r2SCAN+D4 run on sulfur(VI) oxide (SO3) [P21/c] finished: volume of the unit cell (16 atoms) = 208.2 Å³
r2SCAN+rVV10 run on Br9Cs3Mo2 [R3m] finished: unit cell volume (hexagonal axes, Z = 3) = 1398 Å³